DFT results

At the r²SCAN+rVV10 level, monoclinic LiTa₂Te₄ [C2/m, #12] shows a DOS at EF with SOC of 0.32 per eV per atom.
According to r²SCAN+D3(BJ), triclinic ordered Hf₀.₅Ti₀.₅S₁.₅Se₀.₅ [P1̄, #2] has a unit-cell parameter a of 3.558 Å, a b of 6.163 Å and a unit-cell edge length c of 12.32 Å.